{"formula": "Cu2V2C", "sg": "R-3m", "xc": "PET-OMat-S (machine-learned potential)", "softest optical mode frequency at q = 0 (negative if unstable) [cm^-1]": 94.53}
{"formula": "LaS2", "sg": "Pnma", "case": "missing S atom, 4c site (0.39, 0.25, 0.14), most favorable growth conditions for this defect", "xc": "r2SCAN with HSE06 band edges", "E_form at the VBM (q = +2) [eV]": 0.07, "E_form at the VBM (q = +1) [eV]": 0.58, "E_form at the VBM (q = 0) [eV]": 0.74}
{"formula": "PtYCsTe3", "sg": "P2_1/m", "xc": "r2SCAN+rVV10", "Fermi-level DOS projected onto Y 4d orbitals (per eV per Y atom)": 0.012, "Fermi-level DOS projected onto Pt 5d orbitals (per eV per Pt atom)": 0.073, "Fermi-level DOS projected onto Te 5s orbitals (per eV per Te atom)": 0.005, "Fermi-level DOS projected onto Te 5p orbitals (per eV per Te atom)": 0.043}
{"formula": "Li3GaB2O6", "sg": "P-1", "xc": "DFT (r2SCAN)", "shear modulus G [GPa]": 40.6, "tensile modulus [GPa]": 103, "Poisson coefficient": 0.27, "calculated density [g/cm3]": 2.97, "bulk modulus (K) [GPa]": 57.3, "universal anisotropic index": 2.3}
{"formula": "Mn2Ho", "sg": "P6_3/mmc", "xc": "DFT (r2SCAN)", "calculated density [g/cm3]": 7.73, "energy relative to competing phases [meV atom⁻¹]": 11, "electronic density of states at the Fermi level N(E_F) [per eV per atom]": 0.77}
{"formula": "ordered W0.375Mo0.625", "sg": "Cmmm", "xc": "DFT (r2SCAN)", "average Bader volume of W [Å3]": 16.7, "average Bader volume of Mo [Å3]": 15.2}
{"formula": "Ga2Ti6N", "sg": "P4/mmm", "xc": "DFT (r2SCAN)", "11 component of the elastic stiffness tensor in Voigt notation [GPa]": 207, "12 component of the elastic stiffness tensor in Voigt notation [GPa]": 122, "13 component of the elastic stiffness tensor in Voigt notation [GPa]": 110, "33 component of the elastic stiffness tensor in Voigt notation [GPa]": 184, "44 component of the elastic stiffness tensor in Voigt notation [GPa]": 87.2, "66 component of the elastic stiffness tensor in Voigt notation [GPa]": 66.6}
{"formula": "AuIrTi4", "sg": "P4/mmm", "xc": "PET-MAD-S 1.6 (machine-learned potential)", "Hill shear modulus [GPa]": 59.44, "isotropic Young's modulus in the Voigt–Reuss–Hill (VRH) scheme [GPa]": 155.0, "C11 [GPa]": 203.9, "C12 [GPa]": 92.73, "C13 [GPa]": 115.8, "C33 [GPa]": 143.1}
{"formula": "NbP", "sg": "P-6m2", "xc": "DFT (r2SCAN)", "E_f [eV atom⁻¹]": -1.10}
{"formula": "SnMoNb2", "sg": "P4_2/mmc", "xc": "DFT (r2SCAN)", "Drude plasma frequency [eV]": 2.3, "root mean square electron velocity on the Fermi surface [×10⁶ m/s]": 0.28, "logarithmic average phonon frequency ω_log [meV]": 19, "coupling-weighted RMS phonon energy [meV]": 22, "product λ⟨ω²⟩ of electron-phonon coupling strength and mean-square phonon energy [meV²]": 280, "median phonon energy weighted by α²F(ω)/ω [meV]": 21}
{"formula": "phase III TlNO3", "case": "(010) surface, terminated by half a plane of Tl over O, N2O4, O, 2 Tl and O", "xc": "DFT (r2SCAN)", "outward displacement of the outermost Tl atoms relative to the slab centre [Å]": -0.20}
{"formula": "AgSbBrCl6", "sg": "C2", "xc": "r2SCAN+rVV10", "DOS at the Fermi level (SOC included) [per eV per atom]": 0.20}
{"formula": "Au6PtPd5", "sg": "Immm", "xc": "DFT (r2SCAN)", "average interband ε₂ between 800 and 2500 nm": 28}
{"formula": "AgClO4·H2O", "sg": "Pbca", "xc": "r2SCAN+rVV10", "per-atom electron population of the occupied O(2p) states": 4.8, "mean energy of the filled oxygen 2p states measured from the valence band edge [eV]": -4.32}
{"formula": "film of Hf5Si3 on ZnS (001)", "xc": "DFT (r2SCAN)", "interfacial energy σ [J/m2]": 0.18}
{"formula": "CdAs2", "sg": "I4122", "case": "-0.8% biaxial strain in the (100) plane", "xc": "DFT (r2SCAN)", "volume per atom [Å³ per atom]": 25.3}